PET-OMat-S (machine-learned potential) predicts that SnHgAg₂Te₄ (I-42m, tetragonal) has a unit cell volume of 560.6 Å³, a number of formula units Z of 2 and a volume per atom of 35.03 Å³. r2SCAN predicts that Mn₃V₃Si₂ (R32, rhombohedral) has a unit cell volume (hexagonal axes, Z = 3) of 288.2 Å³. r2SCAN predicts that Ta₃HfC₄ (C2/m, monoclinic) has a unit cell volume of 182.7 Å³, a number of atoms in the cell of 16 and a volume per atom of 11.42 Å³. MACE-MPA-0+D3(BJ) (machine-learned potential) predicts that Ti₃SiO₈ (Immm, orthorhombic) has a unit cell volume of 234.2 Å³, a number of atoms in the cell of 24 and a volume per atom of 9.759 Å³. SCAN+rVV10 gives Zr₂HfSe₆ (P-31m, trigonal) a unit cell volume (9 atoms) of 229.3 Å³ and a volume per atom of 25.48 Å³. r2SCAN+rVV10 predicts that Rb2NaUSe4 (P2/m) has a unit cell volume of 245.7 Å³ and a number of formula units Z of 1. r2SCAN+rVV10 gives beta-CuSe a unit cell volume (24 atoms) of 463.9 Å³. r2SCAN predicts that Ti5VPd4 (P4/mmm) has a unit cell volume of 154.3 Å³ and a number of atoms in the cell of 10. r2SCAN-L gives Zr₄C₂SbS (P-6m2, hexagonal) a unit cell volume of 134.3 Å³, a number of atoms in the cell of 8 and a volume per atom of 16.79 Å³. r2SCAN+D3(BJ)-ATM predicts that Bi₃Y₄PS₄ (I-42m, tetragonal) has a unit cell volume of 567.4 Å³ and a number of formula units Z of 2. r2SCAN+rVV10 gives AlGaP₂S₈ (P222, orthorhombic) a unit cell volume of 302.3 Å³, a number of formula units Z of 1 and a volume per atom of 25.19 Å³. MACE-MPA-0 (machine-learned potential) predicts that NiCoFe₁₄ (Cmmm, orthorhombic) has a unit cell volume of 378.4 Å³ and a number of atoms in the cell of 32. r2SCAN gives Sn₂RhSr (Cmcm, orthorhombic) a unit cell volume (Z = 4) of 391.7 Å³ and a volume per atom of 24.48 Å³. r2SCAN+rVV10 predicts that Cu₂RbI₃ (Cmcm, orthorhombic) has a unit cell volume (24 atoms) of 792.7 Å³ and a volume per atom of 33.03 Å³. HSE06 gives SrS₃ (P-42₁m, tetragonal) a unit cell volume of 180.0 Å³ and a number of formula units Z of 2. PET-OMat-S (machine-learned potential) predicts that AlCu₄Ag₂ (R3m, rhombohedral) has a unit cell volume (hexagonal axes, Z = 3) of 298.0 Å³.